Calculated properties

NdZn5 [P6/mmm] by r²SCAN => critical temperature Tc (Coulomb pseudopotential μ* = 0.10, 4f moments excluded) 1.5 K, critical temperature Tc (Coulomb pseudopotential μ* = 0.16, 4f moments excluded) 0.46 K
NpO2 [Fm-3m] by PBEsol => Hill-averaged shear modulus GH 92.55 GPa, Hill Young's modulus EH 243.7 GPa, elastic stiffness c11 400.2 GPa, elastic stiffness c12 131.6 GPa, elastic stiffness c44 71.84 GPa, highest spin moment of any atom 3.085 μ_B